Computed values

CuMnVS₄ (space group Imma) | r2SCAN | mean Bader basin volume (Cu): 13.3 Å³ | mean Bader basin volume (Mn): 9.5 Å³ | mean Bader basin volume (V): 9.4 Å³ | mean Bader basin volume (S): 22.0 Å³
NaBr·H₂O (space group Pmma) | r2SCAN+rVV10 | mean Bader basin volume (Na): 9.1 Å³ | mean Bader basin volume (O): 20.4 Å³ | mean Bader basin volume (H): 2.5 Å³ | mean Bader basin volume (Br): 42.7 Å³
Sc2NiSi (space group P21/m) | r2SCAN | mean Bader basin volume (Sc): 11.7 Å³ | mean Bader basin volume (Ni): 21.4 Å³ | mean Bader basin volume (Si): 25.2 Å³
ZrAgB (space group R3m) | r2SCAN | mean Bader basin volume (Zr): 14.5 Å³ | mean Bader basin volume (Ag): 21.4 Å³ | mean Bader basin volume (B): 9.6 Å³
CsTl₃Te₂ (space group Immm) | r2SCAN+rVV10 | mean Bader basin volume (Cs): 38.9 Å³ | mean Bader basin volume (Tl): 34.7 Å³ | mean Bader basin volume (Te): 46.2 Å³
LaIrSn₃ (space group I4mm) | r2SCAN | mean Bader basin volume (La): 24.7 Å³ | mean Bader basin volume (Ir): 26.7 Å³ | mean Bader basin volume (Sn): 25.0 Å³
Ag₃Cu₂F₇ (space group I4/mmm) | r2SCAN+U | mean Bader basin volume (Ag): 19.1 Å³ | mean Bader basin volume (Cu): 8.1 Å³ | mean Bader basin volume (F): 12.1 Å³
LiCu5I6 (space group P3m1) | r2SCAN+rVV10 | mean Bader basin volume (Li): 3.5 Å³ | mean Bader basin volume (Cu): 15.1 Å³ | mean Bader basin volume (I): 40.4 Å³
RhPd₂Bi₄ (space group C2/m) | r2SCAN | mean Bader basin volume (Rh): 19.2 Å³ | mean Bader basin volume (Pd): 20.5 Å³ | mean Bader basin volume (Bi): 26.9 Å³
Ba₂In₂As₂P (space group C2/m) | r2SCAN+rVV10 | mean Bader basin volume (Ba): 28.1 Å³ | mean Bader basin volume (In): 26.2 Å³ | mean Bader basin volume (As): 36.6 Å³ | mean Bader basin volume (P): 32.6 Å³
Zr₂Rh₂Zn (space group Immm) | r2SCAN | mean Bader basin volume (Zr): 14.6 Å³ | mean Bader basin volume (Rh): 21.9 Å³ | mean Bader basin volume (Zn): 14.9 Å³
La₆RhTe₂ (space group P-62m) | r2SCAN+rVV10 | mean Bader basin volume (La): 28.2 Å³ | mean Bader basin volume (Rh): 29.3 Å³ | mean Bader basin volume (Te): 37.1 Å³